Simulation summary

Task: estimate the r2SCAN+rVV10 result for ordered CuTe0.6Se0.4 (Pmmn).
Answer: ρ 6.73 g/cc, energy above the convex hull of competing phases 33 meV/atom, cohesive energy per atom 3.44 eV atom⁻¹ and electronic density of states at the Fermi level N(E_F) 0.27 per eV per atom

Q: What does r2SCAN+rVV10 give for RbOCN (Cm)?
A: The ρ is 2.97 g/cc, the energy above the convex hull of competing phases is 17 meV/atom and the cohesive energy per atom is 5.14 eV atom⁻¹.

Task: estimate the r2SCAN+rVV10 result for paraelectric Sn2P2S6.
Answer: ρ 3.27 g/cc and cohesive energy per atom 3.62 eV atom⁻¹
Experimentally, Sn2P2S6 (monoclinic, first modification) has a density of 3.54 g/cm³.

Q: What does r2SCAN+rVV10 give for NiHgCs2Cl6 (I4/mmm)?
A: The ρ is 4.45 g/cc, the energy above the convex hull of competing phases is 91 meV/atom and the cohesive energy per atom is 3.01 eV atom⁻¹.

Q: What does r2SCAN+rVV10 give for BiB3S6 (P-6c2)?
A: The ρ is 2.99 g/cc, the energy above the convex hull of competing phases is 36 meV/atom and the cohesive energy per atom is 4.43 eV atom⁻¹.

Q: What does r2SCAN give for AuMn2Cs3O4 (Pmna)?
A: The ρ is 4.27 g/cc, the energy above the convex hull of competing phases is 155 meV/atom and the cohesive energy per atom is 3.81 eV atom⁻¹.

Q: What does r2SCAN give for monoclinic CoNa2SiO4?
A: The ρ is 3.26 g/cc, the energy above the convex hull of competing phases is 22 meV/atom and the cohesive energy per atom is 5.06 eV atom⁻¹.

Q: What does r2SCAN+rVV10 give for TlI (R-3)?
A: The ρ is 6.78 g/cc, the energy above the convex hull of competing phases is 49 meV/atom and the cohesive energy per atom is 2.58 eV atom⁻¹.
Measurements on TlI (Cmcm) find a density of 7.09 g/cm³ (288 to 298 K) and a cohesive energy of 425 kJ/mol (heats of formation).

Task: estimate the r2SCAN+U result for Mn2Ca5O8 (Immm).
Answer: ρ 3.64 g/cc and energy above the convex hull of competing phases 52 meV/atom

Q: What does vdW-DF3-opt2 give for K3HTe (Pm-3m)?
A: The ρ is 2.78 g/cc and the energy above the convex hull of competing phases is -31 meV/atom.

Q: What does r2SCAN+U give for MoLiF4 (Cmmm)?
A: The ρ is 4.14 g/cc.

Q: What does r2SCAN+rVV10 give for Si3O4(OH)4 (C2)?
A: The ρ is 2.14 g/cc, the energy above the convex hull of competing phases is 37 meV/atom and the cohesive energy per atom is 5.33 eV atom⁻¹.

Task: estimate the r2SCAN result for Ru2NbSc (Fm-3m).
Answer: ρ 8.87 g/cc, cohesive energy per atom 6.36 eV atom⁻¹ and electronic density of states at the Fermi level N(E_F) 0.13 per eV per atom

Task: estimate the r2SCAN result for BiLa2Te (R-3m).
Answer: ρ 7.16 g/cc, energy above the convex hull of competing phases 1 meV/atom, cohesive energy per atom 4.70 eV atom⁻¹ and electronic density of states at the Fermi level N(E_F) 0.48 per eV per atom

Q: What does r2SCAN+rVV10 give for K2P4S11 (P1)?
A: The ρ is 2.26 g/cc, the energy above the convex hull of competing phases is 15 meV/atom and the cohesive energy per atom is 3.46 eV atom⁻¹.

Task: estimate the r2SCAN result for Nb4NiSi (I422).
Answer: ρ 7.95 g/cc, cohesive energy per atom 6.28 eV atom⁻¹ and electronic density of states at the Fermi level N(E_F) 0.825 per eV per atom

Task: estimate the r2SCAN result for WNbCsO6 (Ima2) (NM calculation).
Answer: ρ 5.94 g/cc and cohesive energy per atom 6.20 eV atom⁻¹

Q: What does r2SCAN give for La2GeI2 (P-3m1)?
A: The ρ is 5.10 g/cc, the energy above the convex hull of competing phases is -25 meV/atom and the cohesive energy per atom is 4.36 eV atom⁻¹.

Q: What does r2SCAN give for Sc2CS (P6_3/mmc)?
A: The ρ is 3.62 g/cc, the energy above the convex hull of competing phases is 6 meV/atom and the electronic density of states at the Fermi level N(E_F) is 0.01 per eV per atom.

Q: What does r2SCAN give for SnTa2 (Cmcm)?
A: The ρ is 14.11 g/cc, the energy above the convex hull of competing phases is 63 meV/atom, the cohesive energy per atom is 6.34 eV atom⁻¹ and the electronic density of states at the Fermi level N(E_F) is 0.45 per eV per atom.

Q: What does r2SCAN give for Pb2Rh (I4/mcm)?
A: The ρ is 12.92 g/cc, the energy above the convex hull of competing phases is 9 meV/atom, the cohesive energy per atom is 3.80 eV atom⁻¹ and the electronic density of states at the Fermi level N(E_F) is 0.49 per eV per atom.

Task: estimate the r2SCAN result for CuNi3MnMg (R3m).
Answer: ρ 6.98 g/cc, energy above the convex hull of competing phases 65 meV/atom, cohesive energy per atom 3.92 eV atom⁻¹ and electronic density of states at the Fermi level N(E_F) 0.68 per eV per atom

Q: What does optB86b-vdW give for La3PtTeI2 (R3m)?
A: The ρ is 6.82 g/cc, the energy above the convex hull of competing phases is 22 meV/atom and the electronic density of states at the Fermi level N(E_F) is 0.83 per eV per atom.

Task: estimate the r2SCAN+rVV10 result for MgSrC (Pnma).
Answer: ρ 3.49 g/cc and cohesive energy per atom 3.51 eV atom⁻¹

Task: estimate the r2SCAN+rVV10 result for AgYSb2 (P4/nmm).
Answer: ρ 7.55 g/cc, energy above the convex hull of competing phases -18 meV/atom, cohesive energy per atom 4.00 eV atom⁻¹ and electronic density of states at the Fermi level N(E_F) 0.27 per eV per atom

Task: estimate the r2SCAN+U result for Fe3CuO6 (R3).
Answer: ρ 5.45 g/cc and energy above the convex hull of competing phases 21 meV/atom

Task: estimate the r2SCAN+D3 result for SbBr3 (P63).
Answer: ρ 4.18 g/cc and energy above the convex hull of competing phases 16 meV/atom
Experiment gives SbBr3 (phase not stated) a density of 4.35 g/cm³ (298 K).

Task: estimate the r2SCAN result for LaNaS2 (I4_1/amd).
Answer: ρ 3.67 g/cc and cohesive energy per atom 4.86 eV atom⁻¹

Task: estimate the r2SCAN result for ReRbO3 (Pm-3m).
Answer: ρ 8.70 g/cc, energy above the convex hull of competing phases 139 meV/atom, cohesive energy per atom 5.14 eV atom⁻¹ and electronic density of states at the Fermi level N(E_F) 0.36 per eV per atom

Q: What does vdW-DF3-opt2 give for CuBiNdO4 (I4mm)?
A: The ρ is 8.21 g/cc, the energy above the convex hull of competing phases is 11 meV/atom and the electronic density of states at the Fermi level N(E_F) is 0.11 per eV per atom.

Q: What does r2SCAN give for VCa2O4 (I4/mmm)?
A: The ρ is 3.91 g/cc, the energy above the convex hull of competing phases is 17 meV/atom, the cohesive energy per atom is 5.95 eV atom⁻¹ and the electronic density of states at the Fermi level N(E_F) is 0.23 per eV per atom.

Q: What does PBE give for Ho2AlSi2 (Immm)?
A: The ρ is 6.82 g/cc, the energy above the convex hull of competing phases is -14 meV/atom and the electronic density of states at the Fermi level N(E_F) is 0.51 per eV per atom.